Calculated properties

When a (10-10)-oriented slab of ZrN (thickness ≈ 8 Å, Ta substituted for the outermost Zr) is calculated with DFT-PBE, the average nearest-neighbor distance ⟨dNN⟩ is 2.204 Å, the geometric thickness (center to center of the outermost atoms) is 6.662 Å and the separation between a replacement atom and the closest atom in the rest of the thin film is 2.135 Å.
When the (100) surface of TaNb4Ru5 in C2/m (13.2 Å film) is calculated with DFT-r2SCAN, the average nearest-neighbor distance ⟨dNN⟩ is 2.597 Å, the film thickness (nucleus to nucleus) is 11.73 Å and the closest atom–atom distance is 2.508 Å.
When Mo3Al5 in P4/mmm (on the lattice of Nb3Al5) is calculated with DFT-PBEsol, the average nearest-neighbor distance ⟨dNN⟩ is 2.782 Å and the ⟨dNN⟩ (Mo site, 12-fold coordination) is 2.829 Å.
We ran DFT-PBEsol on Li₃Al₂ in R-3m (in the unit cell of Li₃In₂) and found that its average nearest-neighbor distance ⟨dNN⟩ is 2.829 Å and its ⟨dNN⟩ (Al site, 14-fold coordination) is 3.064 Å.
When ScY2AlN4 in Cmmm (on the lattice of ScIn2AlN4) is calculated with DFT-PBEsol, the average nearest-neighbor distance ⟨dNN⟩ is 2.206 Å and the ⟨dNN⟩ (Y site, 6-fold coordination) is 2.243 Å.
We ran DFT-PBEsol on Sn₇Se₆Te in C2/m (in the unit cell of Ge₇Se₆Te) and found that its average nearest-neighbor distance ⟨dNN⟩ is 2.790 Å and its ⟨dNN⟩ (Sn site, 6-fold coordination) is 2.809 Å.
We ran rev-vdW-DF2 on an isolated sheet of hexagonal graphite (C) (4L) and found that its average nearest-neighbor distance ⟨dNN⟩ is 1.423 Å, its geometric thickness (center to center of the outermost atoms) is 9.958 Å and its mean spacing of neighbouring layers is 3.319 Å.
When YPO₄ in I4₁/amd (in the unit cell of YVO₄) is calculated with DFT-PBEsol, the average nearest-neighbor distance ⟨dNN⟩ is 1.710 Å and the ⟨dNN⟩ (P site, 4-fold coordination) is 1.570 Å.
We ran DFT-r2SCAN on the (100) surface of Sr₂GaTaO₆ in I4/m (8.3 Å thin film) and found that its average nearest-neighbor distance ⟨dNN⟩ is 2.020 Å, its film thickness (nucleus to nucleus) is 7.670 Å and its closest atom–atom distance is 1.810 Å.
We ran DFT-PBEsol on Zr₃HfN₄ in Cmmm (in the unit cell of Zr₃TiN₄) and found that its average nearest-neighbor distance ⟨dNN⟩ is 2.226 Å and its ⟨dNN⟩ (Hf site, 6-fold coordination) is 2.214 Å.
We ran DFT-PBEsol on ZrWN in P3m1 (on the lattice of TiWN) and found that its average nearest-neighbor distance ⟨dNN⟩ is 2.075 Å and its ⟨dNN⟩ (Zr site, 3-fold coordination) is 2.140 Å.
We ran DFT-PBEsol on Mo₂AsB in P-6m2 (in the unit cell of Mo₂AsP) and found that its average nearest-neighbor distance ⟨dNN⟩ is 2.425 Å and its ⟨dNN⟩ (B site, 6-fold coordination) is 2.358 Å.